DFT results

Q: What does r²SCAN+rVV10 shifted to the HSE06 gap give for C10H6N4O5Zn (No. 2)?
A: The calculated onset above band gap is 0.03 eV, the onset of direct absorption at 10 per μm is 3.12 eV, the direct absorption at 589 nm is 0.00 per μm and the efficiency of an ideal solar cell 0.5 μm thick by direct absorption is 9.1 %.

Q: What does r²SCAN with HSE06 band edges give for the largely disordered Cu3Sc/amorphous Al2O3 interface (remark: a learned potential made the glass; doubtful)?
A: The hole barrier is 4.822 eV.

Q: What does DFT (r2SCAN) give for Ti4Pd3Cu2 (No. 12)?
A: The plasma frequency is 2.62 eV, the rms Fermi velocity is 2.46 ×10⁵ m/s, the resistivity times mean free path is 19.4 ×10⁻¹⁶ Ω m², the lowest plasma frequency is 2.40 eV, the highest plasma frequency is 2.80 eV and the resistivity times mean free path along best axis is 18.8 ×10⁻¹⁶ Ω m².

Task: estimate the r²SCAN+rVV10 result for In2P2S6 (No. 7).
Answer: mean Bader charge (In) 1.07 e, mean Bader charge (P) 1.30 e and mean Bader charge (S) -0.79 e

Task: estimate the DFT (r2SCAN) result for NiPd2Pt (No. 123).
Answer: volume 14.0 Å³ per atom

Task: estimate the hybrid DFT (HSE06) result for the (001) surface of LaSe2 (P21/c) (12.6 Å film).
Answer: surface energy 0.67 J/m²

Q: What does DFT (r2SCAN) give for Na2AgTlBr3Cl3 (P1) (remark: doubtful)?
A: The hole mass (harmonic mean over directions) is 1.575 m_e.

Task: estimate the r²SCAN+rVV10 result for PO2F (No. 19).
Answer: energy above hull 15 meV/atom, cohesive energy 4.89 eV/atom and density 2.80 g/cm³

Q: What does DFT (r2SCAN) give for Sr6ZnAl2 (No. 71)?
A: The volume is 39.7 Å³ per atom.

Q: What does HSEsol give for AgIn8Al7O24 (No. 187)?
A: The volume is 10.8 Å³ per atom.

Task: estimate the r²SCAN+U+rVV10 result for double perovskite Cs2AgCrBr6.
Answer: energy above hull 3 meV/atom and density 4.93 g/cm³

Q: What does SevenNet-l3i5 (machine-learned potential) give for double perovskite La2FeCoO6 (No. 148)?
A: The elastic constant C11 is 153.8 GPa, the elastic constant C12 is 94.54 GPa, the elastic constant C13 is 52.90 GPa, the elastic constant C33 is 181.5 GPa and the elastic constant C44 is -2.17 GPa.